Calculated properties

When Te₀.₇₇Ge₀.₂₃ glass is calculated with HSE06 (remark: a learned potential made the glass), the calculated band gap (tail states excluded) is 1.189 eV.
When CuSi₁₁Y₁₆ (P-4, tetragonal) is calculated with r2SCAN, the mean atomic volume is 24 Å^3/atom.
When LaNbSn (P4/nmm, tetragonal) is calculated with r2SCAN, the free-carrier plasma energy without interband screening is 3.07 eV, the lowest of the three principal unscreened plasma energies is 1.57 eV, the lowest plasmon energy is 14.13 eV, the solar absorptance of an opaque sample is 49 %, the T_vis of a 10 nm film is 21 % and the hyperbolic window width is 0.00 eV.
When BaCaNbO₆Ta (F-43m, cubic) (uniaxially strained by +3% along [001], zero transverse strain) is calculated with PBEsol+DMFT, the largest screened d-shell local moment in the paramagnetic phase is 0.383 Bohr magnetons, the highest instantaneous on-site magnetic moment of the d electrons is 1.583 Bohr magnetons and the quasiparticle mass enhancement is 1.294.
When MgTe (R-3, rhombohedral) is calculated with r2SCAN+rVV10, the total magnetic moment per atom is 0.0 μ_B/atom.
When CrAsS (Pca21) is calculated with r2SCAN, the Curie point temperature is 489 K, the T_MF is 614 K, the Weiss temperature is 614 K, the magnon band width is 143 meV, the spin-wave stiffness constant D is 333 meV Å² and the exchange stiffness is 7.6 pJ/m.
We ran r2SCAN on CeIr₃Si₂ (Imma, orthorhombic) and found that its calculated E_g^SOC is 0.00 eV.
When Mg₅Te₆Zn (P-31m, trigonal) (+2% uniaxial strain parallel to [0001]) is calculated with PBEsol, the lowest optical-branch frequency at the BZ center (negative for an imaginary mode) is 53.01 cm-1.